formula, symmetry, method, result
CsCuO, Cmcm, AM05, unit cell volume 301.2 Å³; number of formula units Z 4
B2 RhAl, Pm-3m, PET-MAD-S 1.6 (machine-learned potential), volume of the unit cell (2 atoms) 26.48 Å³; volume per atom 13.24 Å³